{"compound": "Y6PSe2S3", "space_group": "C2/m", "method": "r²SCAN", "ratio of absorption cross-section to particle volume for a small sphere suspended in water at wavelengths of 400 to 700 nm [μm²/μm³]": 43, "ratio of absorption cross-section to particle volume for a small sphere suspended in water at wavelengths of 700 to 1350 nm [μm²/μm³]": 6.8}
{"compound": "alpha-GeTe", "space_group": "R3m", "method": "r²SCAN with spin–orbit coupling", "remark": "The undoped crystal's own electrons and holes change the coefficient by 10 μV/K or more up to 10¹⁸ per cm³ at 600 K and up to 10¹⁹ at 900 K, and the second set's often at heavier doping and lower temperature too. Those values hang on the gap, and on giving electrons and holes the same relaxation time. r2SCAN usually makes a gap too narrow. HSE06 gives these bands a gap of 0.61 eV", "σ/τ at zero doping and T = 300 K [×10¹⁸ per Ω m s]": 0.0010, "σ/τ at zero doping and T = 600 K [×10¹⁸ per Ω m s]": 0.19, "σ/τ at zero doping and T = 900 K [×10¹⁸ per Ω m s]": 1.6}
{"compound": "BaMg5Bi4", "space_group": "P-3m1", "system": "Li substituting for Mg (Li_Mg), site 1b at 0 0 0.5, in the growth that favours it most", "method": "r²SCAN+rVV10 with HSE06 band edges", "formation energy E_f of the defect with charge 0 for a Fermi level at the top of the valence band [eV]": 0.42, "formation energy E_f of the defect with charge -1 for a Fermi level at the top of the valence band [eV]": 0.43}
{"compound": "BaSr2Mn2Si4O14", "space_group": "C2", "method": "r²SCAN+U", "bulk modulus K [GPa]": 107}
{"compound": "ScRhIrGa", "space_group": "Pmmm", "method": "r²SCAN", "calculated band gap [eV]": 0.0}
{"compound": "P63/mmc Re(0001) on R-3m Sb2Te3(0001)", "method": "r²SCAN+rVV10", "remark": "this method failed a lab check: work of separation", "work of separation [J/m2]": 1.64}
{"compound": "Ba2LaRuO6", "space_group": "R-3", "method": "r²SCAN and HSE06", "static εr": 29}
{"compound": "Sr3Ga2As4", "space_group": "C2/c", "method": "r²SCAN+rVV10", "rms displacement u_rms of As along [100] at T = 298 K [Å]": 0.094, "root mean square displacement (RMSD) of As along the crystallographic b axis at 298 K [Å]": 0.086, "rms vibrational amplitude of arsenic in the c direction at 298 K [Å]": 0.105}
{"compound": "HfTiN2", "space_group": "P4/mmm", "method": "r²SCAN", "rms vibrational amplitude of hafnium in the c direction at 298 K [Å]": 0.053, "root-mean-square displacement of hafnium perpendicular to the c axis at 298 K [Å]": 0.047, "rms vibrational amplitude of titanium in the c direction at 298 K [Å]": 0.062, "root-mean-square displacement of titanium perpendicular to the c axis at 298 K [Å]": 0.077, "rms vibrational amplitude of nitrogen in the c direction at 298 K [Å]": 0.060, "root-mean-square displacement of nitrogen perpendicular to the c axis at 298 K [Å]": 0.061}
{"compound": "ZrIn2Al", "space_group": "P4/mmm", "method": "r²SCAN", "lightness (L*)": 78, "CIE a*": 1, "CIELAB yellow-blue coordinate b*": -2, "C*": 2}
{"compound": "YZrSn", "space_group": "P4/nmm", "method": "r²SCAN", "product of resistivity and electron mean free path along the least favourable axis [×10⁻¹⁶ Ω m²]": 72.4, "current spin polarization [%]": 3}
{"compound": "TaRhPd2", "space_group": "P4/mmm", "method": "r²SCAN", "product of resistivity and electron mean free path along the least favourable axis [×10⁻¹⁶ Ω m²]": 38.6}